{"compound": "rock-salt BaS", "space_group": "Fm-3m", "method": "PBE+D3", "remark": "doubtful", "unit-cell volume (8 atoms) [Å³]": 259.2}
{"compound": "MnNiZn3Cd3", "space_group": "Amm2", "method": "PET-OMat-S (machine-learned potential)", "unit-cell volume [Å³]": 260.5, "number of atoms in the cell": 16}
{"compound": "La2Se3", "space_group": "R-3c", "method": "SOGGA", "unit-cell volume (hexagonal axes) [Å³]": 957.5, "number of atoms in the cell": 30}
{"compound": "ordered Mg0.5Cd0.5S0.25Se0.75", "space_group": "Cm, #8", "method": "r²SCAN", "unit-cell volume (16 atoms) [Å³]": 425.6, "volume per atom [Å³]": 26.60}
{"compound": "Sc5ZrIn4", "space_group": "P4/mmm, #123", "method": "r²SCAN", "unit-cell volume [Å³]": 226.3, "number of atoms in the cell": 10, "volume per atom [Å³]": 22.63}
{"compound": "Po", "space_group": "Pm-3m", "method": "PBEsol", "unit-cell volume [Å³]": 35.84, "number of atoms in the cell": 1, "volume per atom [Å³]": 35.84}
{"compound": "CrCoF2Cl2", "space_group": "Cmmm, #65", "method": "MACE-MPA-0 (machine-learned potential)", "unit-cell volume (Z = 2) [Å³]": 197.4}
{"compound": "Cs2SbI2Cl3", "space_group": "Cm, #8", "method": "r²SCAN", "unit-cell volume (16 atoms) [Å³]": 702.4}
{"compound": "Ho4InS2", "space_group": "Cmcm, #63", "method": "r²SCAN+rVV10", "unit-cell volume [Å³]": 676.5, "number of formula units Z": 4, "volume per atom [Å³]": 24.16}
{"compound": "Cu4ZnAl", "space_group": "C2/m", "method": "PBEsol", "unit-cell volume (Z = 2) [Å³]": 145.3}
{"compound": "Mn6B2Si", "space_group": "Immm", "method": "r²SCAN", "unit-cell volume [Å³]": 337.0, "number of formula units Z": 4}
{"compound": "LaRhSiN", "space_group": "P4/nmm, #129", "method": "HSE06", "unit-cell volume (8 atoms) [Å³]": 130.0}